DFT results

| compound | symmetry | method | root-mean-square displacement of Ba along one axis at 0 K [Å] | root-mean-square displacement of Fe along one axis at 0 K [Å] | root-mean-square displacement of Ta along one axis at 0 K [Å] | root-mean-square displacement of O along one axis at 0 K [Å] |
|---|---|---|---|---|---|---|
| Ba₄FeO₈Ta | Cmmm | r2SCAN+U | 0.036 | 0.040 | 0.027 | 0.060 |